First-principles data

## KZnRuCl6 in P312
r2SCAN+rVV10 results
total magnetic moment: 1.00 μB per formula unit

## orthorhombic lithium gallium selenide (LiGaSe2) in Pna2_1
r²SCAN results
total magnetic moment per formula unit: 0.00 μB

## orthorhombic Na2NiBr4 in Cmmm
r2SCAN+rVV10 results
magnetic moment: 0.00 μB/formula unit

## TlPd2Te3 in P-3m1
r2SCAN+rVV10 results
total spin moment: 0.00 μB/formula unit

## Sc2H in Pn-3m
GGA-PBE results
magnetic moment per formula unit: 0.00 μB

## tetragonal CsRh8Zn2Ga2As3 in P4/mmm
r²SCAN results
magnetic moment: 0.00 μB per formula unit

## hexagonal K3AuZn2As3 in P-62m
GGA-PBE results
total magnetic moment per formula unit: 0.00 μB

## trigonal CuRhSe2 in P3m1
r²SCAN results
magnetic moment: 0.00 μB per formula unit